Calculated properties

optB86b-vdW run on lithium erbium bismuth telluride Li2ErBiTe4 in R-3m, no. 166 finished: ΔE vs. competing phases = 3 meV/atom
r²SCAN run on Zr-Co-Ga-Al compound ZrCoGaAl4 in P4/mmm, no. 123 finished: ΔE vs. competing phases = 4 meV/atom, DOS at EF = 0.28 per eV per atom
optB86b-vdW run on sodium calcium nitride Na2Ca2N in P-3m1, no. 164 finished: ΔE vs. competing phases = 10 meV/atom, DOS at EF = 0.37 per eV per atom
r²SCAN+U run on MoClF2 in I41/amd finished: ΔE vs. competing phases = 26 meV/atom
r²SCAN run on Cs3CoS3 in P63/m finished: ΔE vs. competing phases = 23 meV/atom
r²SCAN+U run on manganese iron titanium oxide Mn2Fe3Ti3O12 in P1, no. 1 finished: ΔE vs. competing phases = 20 meV/atom
r²SCAN run on Mn3Cu3As2P in P-62m finished: ΔE vs. competing phases = 51 meV/atom, DOS at EF = 0.15 per eV per atom
r²SCAN run on Li4HfGeN4 in P21/m finished: ΔE vs. competing phases = 56 meV/atom
r²SCAN+rVV10 run on S4SiZn2 in Pmn2_1, no. 31 finished: ΔE vs. competing phases = 9 meV/atom
r²SCAN run on YZn4Al4P8 in P3m1 finished: ΔE vs. competing phases = 30 meV/atom
r²SCAN+rVV10 run on sodium barium niobium sulfide NaBa4Nb3S12 in P1, no. 1 finished: ΔE vs. competing phases = 36 meV/atom
r²SCAN run on RhIrB2 in P-6m2 finished: ΔE vs. competing phases = 96 meV/atom, DOS at EF = 0.43 per eV per atom
r²SCAN+rVV10 run on BeHAsO4·H2O in P1, no. 1 finished: ΔE vs. competing phases = 33 meV/atom
r²SCAN run on lanthanum bismuth aluminum oxide LaBiAl2O6 in R3, no. 146 finished: ΔE vs. competing phases = 34 meV/atom
r²SCAN run on Pd-Pt-Cu compound Pd5PtCu2 in P4/nmm, no. 129 finished: ΔE vs. competing phases = 16 meV/atom, DOS at EF = 0.96 per eV per atom
r²SCAN+rVV10 run on cesium thallium vanadium oxide CsTl2VO4 in P2_1/m, no. 11 finished: ΔE vs. competing phases = 1 meV/atom